Simulation summary

Hf2Zr3Ga in P4/mmm by PBEsol → E$_f$ -0.16 eV per atom
tetragonal Ga$_2$Ni$_9$As in P4/mmm by r2SCAN → E$_f$ -0.24 eV per atom
orthorhombic GaCuNi$_2$ in Pmmn by r2SCAN → E$_f$ -0.25 eV per atom
cubic GaZnCa$_2$ in Fm-3m by PBEsol+D3 → E$_f$ -0.37 eV per atom
monoclinic OsSc$_3$C$_4$ in C2/m by r2SCAN → E$_f$ -0.55 eV per atom
MgY4Zn2Al in R-3m by r2SCAN → E$_f$ -0.33 eV per atom
Au2AlO2 in R-3m by r2SCAN → E$_f$ -1.49 eV per atom
tetragonal WK$_2$Br$_2$Cl$_4$ in I4/m by r2SCAN+U+rVV10 → E$_f$ -1.53 eV per atom
tetragonal Cd$_4$Ca$_{13}$O$_{17}$ in P4/mmm by r2SCAN → E$_f$ -2.70 eV per atom
cubic calcium boride in Pm-3m by r2SCAN → E$_f$ -0.48 eV per atom; vs lab value: formation enthalpy = -28.6 kcal/mol (298 K)
cubic FeAlSc$_6$O$_2$ in Fm-3m by r2SCAN → E$_f$ -1.44 eV per atom
Ta7(P2O7)8 in P-1 by r2SCAN → E$_f$ -2.49 eV per atom
Ba2AuZrTe5 in Cmc21 by r2SCAN+rVV10 → E$_f$ -1.26 eV per atom
BiPd2Te2 in P63/mmc by r2SCAN+rVV10 → E$_f$ -0.34 eV per atom
YMg3Co8 in R3m by r2SCAN → E$_f$ -0.03 eV per atom
cubic perovskite strontium metasilicate by r2SCAN+rVV10 → E$_f$ -3.08 eV per atom; vs lab value: SrSiO3 (C2/c): formation enthalpy = -371.2 kcal/mol (single crystal, 298 K)
hexagonal Pb$_3$NiPr$_5$ in P6$_3$/mcm by r2SCAN → E$_f$ -0.64 eV per atom
rhombohedral CrVTi$_3$N$_5$ in R3m by WC (remark: doubtful: it includes the strain energy of another functional's geometry) → E$_f$ -1.74 eV per atom
triclinic K$_2$Al$_2$O$_9$P$_2$ in P-1 by r2SCAN → E$_f$ -2.77 eV per atom
tetragonal AgNi$_2$Nb in P4/mmm by HSE06 → E$_f$ 0.10 eV per atom
Sc2Fe3Ir in P63/mmc by r2SCAN → E$_f$ -0.44 eV per atom
trigonal PtSi$_2$As$_4$ in P-3 by r2SCAN+rVV10 → E$_f$ -0.30 eV per atom
rhombohedral copper(I) aluminate in R-3m by PBEsol → E$_f$ -1.88 eV per atom
rhombohedral CrW$_4$ in R-3m by PBEsol → E$_f$ 0.06 eV per atom